Simulation summary

r2SCAN run on a-N0.5714Si0.4286, point defect Au_i, E_F = E_VBM, μ_Au = E(fcc Au) per atom, average over sites (remark: the same calculation in HSE06 failed its lab check in oxides; a learned potential made the glass) finished: formation energy of the defect with charge +2 = 1.59 eV, formation energy of the defect with charge +1 = 1.12 eV, formation energy of the defect with charge 0 = 2.96 eV, formation energy of the defect with charge -1 = 4.34 eV
r2SCAN run on a-O71.43Ta28.57, point defect Br_O, site-averaged, E_F at the VBM, chemical potentials from solid Br2 and O2 molecules (remark: the same calculation in HSE06 failed its lab check; a learned potential made the glass) finished: formation energy of the defect with charge +1 = 0.85 eV, formation energy of the defect with charge 0 = 4.71 eV, formation energy of the defect with charge -1 = 8.29 eV
r2SCAN run on a-O66.67Sn33.33, point defect Ag_i, E_F = E_VBM, μ_Ag = E(fcc Ag) per atom, average over sites (remark: the same calculation in HSE06 failed its lab check; a learned potential made the glass) finished: formation energy of the defect with charge +2 = -0.97 eV, formation energy of the defect with charge +1 = -0.46 eV
HSE06 run on a-O66.67Ti33.33, point defect F_O, site average at E_F = E_v, μ values from the F2 and O2 molecules (remark: this method failed its lab check; a learned potential made the glass; the carrier often lies away from the defect) finished: formation energy of the defect with charge -1 = 3.10 eV